## C15H10CsNO5 in No. 4
r²SCAN+rVV10 results
shear modulus: 5.4 GPa
Young's modulus: 14.7 GPa
Poisson ratio: 0.37
density: 2.09 g/cm³
hydrostatic bulk modulus: 16.2 GPa
universal anisotropy index: 1.8

## Al3Sr on amorphous HfSiO4
DFT (r2SCAN) results
remark: a learned potential made the glass
work function of the parted electrode: 2.600 eV
unrelaxed work of separation: 1.767 J/m²

## Ba2PrAsS2 in No. 139
r²SCAN+rVV10 results
volume: 30.8 Å³ per atom

## ordered Ag3In0.8Ga0.2 in No. 123
DFT (r2SCAN) results
electrons per atom (filled shells, Ag 4d): 9.8
band centre from the Fermi level (filled shells, Ag 4d): -5.11 eV
electrons per atom (filled shells, In 5s): 1.4
band centre from the Fermi level (filled shells, In 5s): -5.97 eV
electrons per atom (filled shells, In 5p): 2.5
band centre from the Fermi level (filled shells, In 5p): -3.37 eV

## MnVCl6 in No. 1
r²SCAN+U+rVV10 shifted to the HSE06 gap results
theoretical onset above band gap: 0.02 eV
onset of direct absorption at 10 per μm: 1.65 eV
direct absorption at 589 nm: 1.4 per μm
efficiency of an ideal solar cell 0.5 μm thick by direct absorption: 29.0 %

## Sc3TlB in Pm-3m
DFT (r2SCAN) results
reflectance (450 nm): 38 %
reflectance (550 nm): 47 %
reflectance (633 nm): 39 %
reflectance (650 nm): 41 %

## Ba2CaAl2P4 in C2/m
r²SCAN and r²SCAN+rVV10 results
static dielectric constant: 16.1

## ScHfRuRh in No. 216
DFT (r2SCAN) results
states at the Fermi level per eV per atom of its element (Sc 3d): 0.17
states at the Fermi level per eV per atom of its element (Hf 5d): 0.25
states at the Fermi level per eV per atom of its element (Ru 4d): 0.21
states at the Fermi level per eV per atom of its element (Rh 4d): 0.25

## Na2Fe3F8 in No. 12
r²SCAN+U results
energy above hull: 33 meV/atom
density: 3.44 g/cm³

## Sn2SeS3 in Cm
r²SCAN+rVV10 results
electron mass within layers: 0.39 m_e
electron density of states mass: 1.5 m_e
effective density of conduction states at 300 K: 4.5e+19 per cm³
distance to the next conduction band: 0.14 eV
hole mass: 0.77 m_e
hole mass within layers: 0.55 m_e

## NiCr2Se4 in No. 12
hybrid DFT (HSE06) results
theoretical band gap: 0.99 eV

## La2Ni3RuSb4 in No. 115
DFT (r2SCAN) results
electrons per atom (filled shells, La 5d): 2.3
band centre from the Fermi level (filled shells, La 5d): -2.69 eV
electrons per atom (filled shells, La 4f): 0.2
band centre from the Fermi level (filled shells, La 4f): -1.72 eV
electrons per atom (filled shells, Ni 3d): 8.9
band centre from the Fermi level (filled shells, Ni 3d): -2.08 eV